Crystal & Symmetry & System & Functional & Result \\
\hline
Cs4AuI2Br & P2/m, no. 10 & - & DFT-HSE06 & theoretical band gap 3.97 eV \\
Fm-3m Pt(111) on P63/mmc TiSe(10-10), fit 2 & - & - & r2SCAN+rVV10 & ideal work of separation 3.42 J/m2; shortest interatomic distance across the interface 2.40 Å; Φ(film) − Φ(substrate) 1.89 eV \\
In16O17 & Cm, no. 8 & - & DFT-r2SCAN & bulk modulus K 90 GPa \\
Aurivillius-phase Bi2W2O9 & Pbcn, no. 60 & hole trapped by its own lattice distortion & DFT-r2SCAN & self-trapping energy EST 0.36 eV; Et − Ev 1.02 eV; strain energy of the distorted lattice 0.66 eV; barrier height for site-to-site hopping 0.11 eV \\
Np2OCl8 & Immm, no. 71 & - & r2SCAN+rVV10 & atomic volume 31.6 A^3/atom \\
Sr2MgSnS5 & Cmc21 & - & DFT-r2SCAN & a-axis hole effective mass 1.0 m0; effective mass of holes in the c direction 2.5 m0; hole effective mass along the b axis 15 m0 \\
Ca4Sb2O (001) (I4/mmm) covered by PbS (100) (Fm-3m) & - & - & r2SCAN+rVV10 with HSE06 band edges & VBO (film relative to the substrate) -0.361 eV; CBO (film relative to the substrate) -1.28 eV \\
La2Ni4CuAs3 & P-4m2, no. 115 & - & DFT-r2SCAN & lanthanum 5d density of states at the Fermi energy per eV per lanthanum atom 0.46; lanthanum 4f density of states at the Fermi energy per eV per lanthanum atom 0.076; nickel 3d density of states at the Fermi energy per eV per nickel atom 0.59; copper 3d density of states at the Fermi energy per eV per copper atom 0.10; arsenic 4s density of states at the Fermi energy per eV per arsenic atom 0.016; arsenic 4p density of states at the Fermi energy per eV per arsenic atom 0.28 \\